- CsSc2PaS4 (P-6m2): r2SCAN meta-GGA unit cell volume (8 atoms) 179.5 Å³, volume per atom 22.44 Å³